YbBi2S4 (Pnma, #62) was studied in r2SCAN, where its calculated band gap equals 0.2 eV.
Within SOGGA11-X, MgHg4S5 (P3m1) (P3m1 order with 20% unlike pairs) is found to have a calculated band gap of 2.6 eV.
AgGe2O2(AsO4) (C2/c, #15) was studied in HSE06, where its calculated band gap equals 3.9 eV.
Within HSE12s, Mo2CrMn3 (R-3m, #166) is found to have a calculated band gap of 0.0 eV.
iron(II) orthosilicate (Pnma, #62) was studied in B3LYP, where its calculated band gap equals 3.1 eV.
Within PBEsol0, GeSb2S4 (R3m, #160) (-0.8% (0001) biaxial strain) is found to have a calculated band gap of 0.6 eV.
Within r2SCAN, YIrAgAl5 (C2/m) (-1% uniaxial strain along [010]) is found to have a calculated band gap of 0.0 eV.
AgCd2GaTe4 (Pmn2_1, #31) was studied in r²SCAN+D4, where its calculated band gap equals 1.1 eV.
Within r2SCAN, Zr2MnNi3 (P6_3/mmc, #194) is found to have a calculated band gap of 0.0 eV.
Ag2ZnSiSe2Te2 (C2) was studied in B3PW91, where its calculated band gap equals 1.5 eV.
LiLa2AuO2S2 (P-4m2, #115) was studied in HSE06, where its calculated band gap equals 2.4 eV.
Tm4Zr3O12 (P-1, #2) was studied in HSE06 (remark: 4f levels left out), where its calculated band gap equals 5.8 eV.
MnB31N32 (P-43m, #215) was studied in HSE06, where its calculated band gap equals 1.6 eV.
Within G0W0 with spin-orbit coupling, Bi2TiO5 (Cmc2_1, #36) is found to have a calculated band gap of 3.9 eV.
Within PBE0, cadmium(II) sulfide (Cm, #8) is found to have a calculated band gap of 2.8 eV. Experiment gives CdS (hexagonal, P63mc) a band gap of 2.42 eV.
Ni4Ge3Si (P21/m) was studied in r2SCAN, where its calculated band gap equals 0.0 eV.
SrZrPd2 (P4/mmm, #123) (-0.5% (001) biaxial strain) was studied in MN12-SX, where its calculated band gap equals 0.0 eV.
Mg6AuBi2 (P-62m) was studied in SCAN+rVV10, where its calculated band gap equals 0.0 eV.
BeTe (F-43m) (+6.75% shear strain between [110] and [001]) was studied in HSE06, where its calculated band gap equals 2.3 eV. Experimentally, unstrained BeTe (zinc blende, F-43m) has a band gap of 2.8 eV (300 K, indirect, optical reflection).
SrLa2SnO6 (R-3, #148) (-4.5% strain along the [11-20] axis, no transverse cell relaxation) was studied in WC, where its calculated band gap equals 3.7 eV.
InGaAl2Sb3As (Cm, #8) was studied in HSE06, where its calculated band gap equals 0.0 eV.
Within HSE06, a random substitutional alloy of CdxMg1−xSe (x = 0.743) (F-43m, #216) is found to have a calculated band gap of 2.0 eV.
Within SCAN0, Y2Ag2HfZrS8 (C2/m, #12) is found to have a calculated band gap of 2.5 eV.
hafnium(IV) silicate (F-43m, #216) was studied in DSH, where its calculated band gap equals 9.4 eV. Measurements on HfSiO4 (amorphous) find a band gap of 6.0 eV.
Within vdW-DF-cx, the (010) surface of Sc6Sb3AsSe2 (C2/m) (5.9 Å film) is found to have a calculated band gap of 0.0 eV.
MoSeTe (R3m, #160) was studied in HSE12, where its calculated band gap equals 1.3 eV.
Within r2SCAN, YRuGe (I4/mmm, #139) is found to have a calculated band gap of 0.0 eV.
Within r²SCAN+U, Ba3Cu3Sc3InO12 (I222, #23) is found to have a calculated band gap of 1.6 eV.
Cu3MoAsSe3 (R3m) was studied in DD-r²SCANH with spin-orbit coupling, where its calculated band gap equals 1.3 eV.
Within HSE06, PtGeTe4 (C2/m, #12) is found to have a calculated band gap of 0.0 eV.
Pt2CuGa (Fm-3m, #225) was studied in HSEsol, where its calculated band gap equals 0.0 eV.
Within HSE06, W3VC4 (Amm2, #38) is found to have a calculated band gap of 0.0 eV.